DFT results

Q: What does r2SCAN give for Hg3S2Se (P31m)?
A: The volume is 27.2 Å³ per atom.

Q: What does r2SCAN give for Sr3In2Sn (No. 65)?
A: The electrons per atom (filled shells, Sn 5p) is 3.7 and the band centre from the Fermi level (filled shells, Sn 5p) is -1.45 eV.